| Crystal | Space group | Method | D(EF) [per eV per atom] |
|---|---|---|---|
| Sc2PdGa | Fm-3m | r2SCAN | 0.61 |